DFT results

compound; space group; method; result
calcium palladium copper arsenide (Ca₂Pd₄CuAs₃); P4̄m2; r2SCAN; "Cu quadrupolar coupling magnitude 11.7 MHz; highest NQR transition frequency for Cu 5.87 MHz"
Ru-Pd-Pt compound RuPdPt₂; P4/mmm; r2SCAN; "Pd quadrupolar coupling magnitude 27.1 MHz; highest NQR transition frequency for Pd 8.12 MHz"
BaNiSi; P213; r2SCAN; "Ni quadrupolar coupling magnitude 9.44 MHz; highest NQR transition frequency for Ni 4.72 MHz; electric field gradient Vzz at Si 4.71 ×10²¹ V/m²; quadrupole asymmetry parameter for silicon 0.00"
La3Ni2IrZn3; P-62m; r2SCAN; "Ni quadrupolar coupling magnitude 21.3 MHz; highest NQR transition frequency for Ni 10.7 MHz; electric field gradient Vzz at Zn 3.42 ×10²¹ V/m²; quadrupole asymmetry parameter for zinc 0.17; Zn quadrupolar coupling magnitude 10.1 MHz; highest NQR transition frequency for Zn 3.01 MHz"
cesium cobalt chloride (CsCo₂Cl₆); C2/m; r2SCAN+U+rVV10; "Co quadrupolar coupling magnitude 92.1 MHz; highest NQR transition frequency for Co 19.7 MHz"
PtGeS; Pca2₁; r2SCAN; "S quadrupolar coupling magnitude 1.24 MHz; highest NQR transition frequency for S 0.672 MHz"
cesium bismuth fluoride (CsBi₄F₁₃); I4̄; r2SCAN; "Bi quadrupolar coupling magnitude 355 MHz; highest NQR transition frequency for Bi 58.7 MHz"
Rb₂NpBr₄F₂; C2/m; r2SCAN+U; "Br quadrupolar coupling magnitude 86.8 MHz; highest NQR transition frequency for Br 46.3 MHz; electric field gradient Vzz at F 3.76 ×10²¹ V/m²; quadrupole asymmetry parameter for fluorine 0.25"
sodium hafnium vanadium selenide (Na₃HfV₂Se₆); C2/m; r2SCAN; "V quadrupolar coupling magnitude 5.73 MHz; highest NQR transition frequency for V 1.18 MHz"
Cu-Au-Zn compound Cu₄AuZn; P6/mmm; r2SCAN; "Zn quadrupolar coupling magnitude 12.6 MHz; highest NQR transition frequency for Zn 3.78 MHz"
strontium platinum zinc silicide (Sr₂Pt₄ZnSi₃); P4̄m2; r2SCAN; "Zn quadrupolar coupling magnitude 11.4 MHz; highest NQR transition frequency for Zn 3.41 MHz"
CsSbS₂; P2₁/c; r2SCAN+rVV10; "Sb quadrupolar coupling magnitude 373 MHz; highest NQR transition frequency for Sb 105 MHz"